Computed values

compound & space group & case & functional & remark & result \\
\hline
ordered Ga$_{0.4}$Al$_{0.6}$P$_{0.6}$As$_{0.4}$ & R3m & +1% biaxial strain in the (0001) plane & r²SCAN+rVV10 & - & strain energy 2.511 meV/atom; mean in-plane stress (negative in compression) 1.867 GPa \\
hexagonal ZnTe & P6$_{3}$mc & +1.2% biaxial strain in the (10-10) plane & r2SCAN meta-GGA & - & strain energy 2.429 meV/atom; mean in-plane stress (negative in compression) 1.121 GPa \\
NiPtCoFe & Pmmm & +1.5% uniaxial strain along [010] & PET-OMat-S (machine-learned potential) & - & strain energy 1.246 meV/atom; σ$_{uniaxial}$ (tensile > 0) 2.149 GPa \\
ordered Zn$_{0.25}$Mg$_{0.75}$S$_{0.75}$Se$_{0.25}$ & R3m & +1.5% biaxial strain in the (11-20) plane, other dimensions held & DFT (PBEsol) & - & strain energy 4.153 meV/atom; mean in-plane stress (negative in compression) 1.915 GPa \\
AlHf$_{4}$C$_{3}$ & P6$_{3}$/mmc & -1% biaxial strain in the (11-20) plane & MACE-MPA-0 (machine-learned potential) & - & strain energy 3.891 meV/atom; mean in-plane stress (negative in compression) -4.295 GPa \\
Mg2Cd2SSe3 & P3m1 & +2% biaxial strain in the (11-20) plane & r2SCAN meta-GGA & - & strain energy 5.073 meV/atom; mean in-plane stress (negative in compression) 1.546 GPa \\
InAl$_{2}$GaCo$_{3}$ & C2/m & -4.5% biaxial strain in the (001) plane, other dimensions held & PET-OMat-S (machine-learned potential) & - & strain energy 67.97 meV/atom; mean in-plane stress (negative in compression) -19.28 GPa \\
WN$_{2}$ & Fd$\bar{3}$m & +3.6% biaxial strain in the (001) plane, other dimensions held & DFT-LDA & - & strain energy 50.06 meV/atom; mean in-plane stress (negative in compression) 8.746 GPa \\
ordered AuBr$_{0.5}$I$_{0.5}$ & P$\bar{4}$2$_{1}$m & +0.5% uniaxial strain along [110] & rVV10 & - & strain energy 0.043 meV/atom; σ$_{uniaxial}$ (tensile > 0) 0.089 GPa \\
TiTe$_{3}$ & P2$_{1}$/m & +3% uniaxial strain along [100] & rev-vdW-DF2 & doubtful & strain energy 6.745 meV/atom \\
chalcopyrite SnZnP$_{2}$ & I$\bar{4}$2d & +1.6% uniaxial strain along [001], other dimensions held & r2SCAN meta-GGA & - & strain energy 2.055 meV/atom; σ$_{uniaxial}$ (tensile > 0) 1.803 GPa \\
B2 AlRh & Pm$\bar{3}$m & +1% biaxial strain in the (110) plane & PET-MAD-S 1.6 (machine-learned potential) & - & strain energy 2.868 meV/atom; mean in-plane stress (negative in compression) 3.384 GPa \\
Pd$_{4}$TiHf$_{2}$P$_{4}$ & Pm & -0.75% uniaxial strain along [001] & DFT (PBEsol) & - & strain energy 0.671 meV/atom; σ$_{uniaxial}$ (tensile > 0) -1.777 GPa \\
ordered ZnSn$_{0.5}$Ge$_{0.5}$N$_{2}$ & I$\bar{4}$ & +1% uniaxial strain along [001], other dimensions held & r2SCAN meta-GGA & - & strain energy 0.921 meV/atom; σ$_{uniaxial}$ (tensile > 0) 2.373 GPa \\
ordered GaTe$_{0.25}$S$_{0.75}$ & P3m1 & -1.5% biaxial strain in the (0001) plane & r²SCAN+D3(BJ) & - & strain energy 4.504 meV/atom; mean in-plane stress (negative in compression) -2.091 GPa \\
HgBaSe$_{2}$ & Amm2 & +2% uniaxial strain along [100], other dimensions held & DFT (PBEsol) & - & strain energy 2.397 meV/atom; σ$_{uniaxial}$ (tensile > 0) 1.250 GPa \\
GeSe2 & I-42d & -1.5% biaxial strain in the (110) plane & rVV10 & doubtful: it relaxed to a cell whose proportions differ from the given one's by over 8% & strain energy 1.842 meV/atom; mean in-plane stress (negative in compression) -0.688 GPa \\
CdZn2SSe2 & Cm & +3% uniaxial strain along [100] & rev-vdW-DF2 & - & strain energy 6.204 meV/atom; σ$_{uniaxial}$ (tensile > 0) 2.293 GPa \\
BiAuS$_{2}$ & R$\bar{3}$m & -1.5% biaxial strain in the (0001) plane & DFT (PBEsol) & - & strain energy 1.774 meV/atom; mean in-plane stress (negative in compression) -0.681 GPa \\
Al$_{3}$PAs$_{2}$ & P3m1 & +2.4% biaxial strain in the (0001) plane & GFN1-xTB (tight binding) & - & strain energy 10.18 meV/atom; mean in-plane stress (negative in compression) 3.016 GPa \\
V2IrC & R3m & +1% uniaxial strain along [11-20], other dimensions held & PET-OMat-S (machine-learned potential) & - & strain energy 1.650 meV/atom; σ$_{uniaxial}$ (tensile > 0) 4.426 GPa \\
Mg2SiS4 & P-3m1 & +2% uniaxial strain along [11-20] & r2SCAN meta-GGA & - & strain energy 1.412 meV/atom; σ$_{uniaxial}$ (tensile > 0) 1.146 GPa \\
Au$_{2}$BaP$_{4}$ & Fddd & +1% biaxial strain in the (010) plane & r2SCAN meta-GGA & - & strain energy 0.757 meV/atom; mean in-plane stress (negative in compression) 0.525 GPa \\
monoclinic WNb$_{12}$O$_{33}$ & - & -0.5% biaxial strain in the (100) plane & r2SCAN meta-GGA & - & strain energy 0.495 meV/atom; mean in-plane stress (negative in compression) -1.187 GPa \\
ordered Ga$_{1.5}$Al$_{1.5}$P$_{2}$N & P3m1 & -3.6% biaxial strain in the (11-20) plane & DFT (PBEsol) & - & strain energy 31.03 meV/atom; mean in-plane stress (negative in compression) -8.422 GPa \\
SnAg$_{2}$SrS$_{4}$ & I222 & -2.4% uniaxial strain along [010] & BLYP & doubtful: it relaxed to a cell whose proportions differ from the given one's by over 8% & strain energy 0.511 meV/atom; σ$_{uniaxial}$ (tensile > 0) -0.255 GPa \\
Y2CuZnAs2O2 & P-4m2 & +0.8% biaxial strain in the (110) plane & MACE-MPA-0 (machine-learned potential) & - & strain energy 1.012 meV/atom; mean in-plane stress (negative in compression) 1.203 GPa \\
B8 BaO & - & +2.4% uniaxial strain along [1-100], other dimensions held & r2SCAN meta-GGA & - & strain energy 4.056 meV/atom; σ$_{uniaxial}$ (tensile > 0) 2.580 GPa \\
monoclinic InSe & C2/m & +1.12% shear strain between [010] and [100] & rev-vdW-DF2 & - & strain energy 0.240 meV/atom; shear component of the stress tensor 0.250 GPa \\
wurtz-stannite CdAg$_{2}$SiS$_{4}$ & - & +1.6% biaxial strain in the (010) plane & r2SCAN meta-GGA & - & strain energy 2.599 meV/atom; mean in-plane stress (negative in compression) 1.181 GPa \\
Nb$_{11}$Ti & Cmmm & -1% uniaxial strain along [100] & r2SCAN meta-GGA & doubtful: the k-mesh, or the interpolation on it, may be too coarse & strain energy 0.644 meV/atom; σ$_{uniaxial}$ (tensile > 0) -0.876 GPa \\
SbSe$_{2}$ & C2/m & +1% biaxial strain in the (001) plane & r²SCAN+D3(BJ) & - & strain energy 0.825 meV/atom; mean in-plane stress (negative in compression) 0.500 GPa \\